Computed values

When GaNiSi (F-43m) is calculated with r²SCAN, the plasma frequency is 7.73 eV, the rms Fermi velocity is 10.3 ×10⁵ m/s and the resistivity times mean free path is 8.61 ×10⁻¹⁶ Ω m². When AgCu2Mg2Sc5 (P4/mbm) is calculated with r²SCAN, the plasma frequency is 3.03 eV, the rms Fermi velocity is 2.81 ×10⁵ m/s, the resistivity times mean free path is 16.8 ×10⁻¹⁶ Ω m², the lowest plasma frequency is 2.36 eV, the highest plasma frequency is 4.05 eV and the resistivity times mean free path along best axis is 10.3 ×10⁻¹⁶ Ω m². When Cu6GaMn (P-6m2) is calculated with r²SCAN, the plasma frequency is 4.12 eV, the rms Fermi velocity is 5.14 ×10⁵ m/s, the resistivity times mean free path is 16.4 ×10⁻¹⁶ Ω m², the lowest plasma frequency is 3.82 eV, the highest plasma frequency is 4.26 eV and the resistivity times mean free path along best axis is 15.8 ×10⁻¹⁶ Ω m². When AgPd4Rh (Fddd) is calculated with r²SCAN, the plasma frequency is 4.11 eV, the rms Fermi velocity is 3.88 ×10⁵ m/s, the resistivity times mean free path is 14.0 ×10⁻¹⁶ Ω m², the lowest plasma frequency is 3.52 eV, the highest plasma frequency is 4.86 eV and the resistivity times mean free path along best axis is 9.94 ×10⁻¹⁶ Ω m². We ran r²SCAN on Y5Zn2 (C2/c) and found that its plasma frequency is 1.64 eV, its rms Fermi velocity is 2.11 ×10⁵ m/s, its resistivity times mean free path is 40.9 ×10⁻¹⁶ Ω m², its lowest plasma frequency is 1.42 eV, its highest plasma frequency is 2.00 eV and its resistivity times mean free path along best axis is 28.0 ×10⁻¹⁶ Ω m². We ran r²SCAN on La2NiSn2 (C2/m) and found that its plasma frequency is 1.59 eV, its rms Fermi velocity is 2.22 ×10⁵ m/s, its resistivity times mean free path is 46.9 ×10⁻¹⁶ Ω m², its lowest plasma frequency is 1.35 eV, its highest plasma frequency is 1.83 eV and its resistivity times mean free path along best axis is 40.5 ×10⁻¹⁶ Ω m². We ran r²SCAN on CrNiRh2 (I4/mmm) and found that its plasma frequency is 5.28 eV, its rms Fermi velocity is 3.65 ×10⁵ m/s, its resistivity times mean free path is 6.88 ×10⁻¹⁶ Ω m², its lowest plasma frequency is 4.59 eV, its highest plasma frequency is 5.59 eV and its resistivity times mean free path along best axis is 6.16 ×10⁻¹⁶ Ω m². We ran r²SCAN on Ta2Nb4Mo (P-1) and found that its plasma frequency is 6.59 eV, its rms Fermi velocity is 5.03 ×10⁵ m/s, its resistivity times mean free path is 6.37 ×10⁻¹⁶ Ω m², its lowest plasma frequency is 6.40 eV, its highest plasma frequency is 6.75 eV and its resistivity times mean free path along best axis is 6.05 ×10⁻¹⁶ Ω m².